Task: estimate the r2SCAN+rVV10 result for I-42d MgSiAs2(001) on F-43m CuBr(100), fit 2.
Answer: interface separation work (W_sep) 1.33 J/m2, shortest interfacial contact distance 2.28 Å and interfacial dipole shift -1.06 eV

Task: estimate the r2SCAN+rVV10 result for Pnma Sr3GeO(100) on P-4m2 InGaAs2(100) [zincblende (110)].
Answer: interface separation energy 1.29 J/m2, shortest interfacial contact distance 2.56 Å and interface dipole potential step ΔV -2.68 eV

Task: estimate the r2SCAN+rVV10 result for orthorhombic SrNbO3(100) deposited on monoclinic YTaO4(001) (remark: this method failed a lab check: work of separation).
Answer: interface separation energy 1.90 J/m2

Q: What does r2SCAN+rVV10 give for ferroelectric orthorhombic ZrO2(100) deposited on cubic BaSe(100)?
A: The interface separation energy is 0.849 J/m2, the shortest interfacial contact distance is 2.56 Å and the interface dipole potential step ΔV is 1.51 eV.

Task: estimate the r2SCAN+rVV10 result for orthorhombic LaRh(001) deposited on perovskite GdGaO3(001) (remark: this method failed a lab check: work of separation).
Answer: interface separation energy 2.10 J/m2

Q: What does r2SCAN+rVV10 give for hexagonal WS2(0001) deposited on orthorhombic PdF4(100)?
A: The interface separation energy is 0.68 J/m2, the shortest interfacial contact distance is 2.66 Å and the interface dipole potential step ΔV is -4.74 eV.

Q: What does r2SCAN+rVV10 give for tetragonal TaO2(110) deposited on X1-La2SiO5(010) (remark: this method failed a lab check: work of separation)?
A: The interface separation energy is 1.45 J/m2.

Task: estimate the r2SCAN+rVV10 result for F-43m GaAs(110) on P4/nmm LaCuOS(102).
Answer: interface separation energy 0.89 J/m2, shortest interfacial contact distance 1.93 Å and interface dipole potential step ΔV 1.14 eV

Task: estimate the r2SCAN+rVV10 result for R-3m BaSiF6(11-20) on R-3m RbLuSe2(10-14).
Answer: interface separation energy 0.321 J/m2, shortest interfacial contact distance 2.37 Å and interface dipole potential step ΔV 0.156 eV

Q: What does r2SCAN+rVV10 give for cubic CsF(100) deposited on cubic ZnS(110)?
A: The interface separation energy is 0.33 J/m2, the shortest interfacial contact distance is 1.90 Å and the interface dipole potential step ΔV is -1.68 eV.

Task: estimate the r2SCAN+rVV10 result for Fm-3m NaBr(100) on P42/mnm FeGa3(001).
Answer: interface separation energy 0.34 J/m2, shortest interfacial contact distance 2.77 Å and interface dipole potential step ΔV -0.76 eV

Q: What does r2SCAN+rVV10 give for tetragonal BaTiO3(110) deposited on tetragonal SnO2(110), coincidence cell 2?
A: The interface separation energy is 1.62 J/m2, the shortest interfacial contact distance is 2.03 Å and the interface dipole potential step ΔV is -1.60 eV.

Task: estimate the r2SCAN+rVV10 result for trigonal SrMg2Bi2(0001) deposited on cubic Rb2Se(111).
Answer: interface separation energy 0.47 J/m2, shortest interfacial contact distance 2.56 Å and interface dipole potential step ΔV 2.20 eV

Q: What does r2SCAN+rVV10 give for trigonal MgAl2C2(0001) deposited on cubic SrZrO3(100)?
A: The interface separation energy is 1.81 J/m2, the shortest interfacial contact distance is 1.87 Å and the interface dipole potential step ΔV is 1.19 eV.

Task: estimate the r2SCAN+rVV10 result for monoclinic TaSe3(10-1) deposited on fcc Pt(111).
Answer: interface separation energy 1.06 J/m2, shortest interfacial contact distance 2.34 Å and work function difference (TaSe3 minus Pt) -0.632 eV

Task: estimate the r2SCAN+rVV10 result for monoclinic TaSb2(001) deposited on cubic Rb2Te(111) (remark: this method failed a lab check: work of separation).
Answer: interface separation energy 0.551 J/m2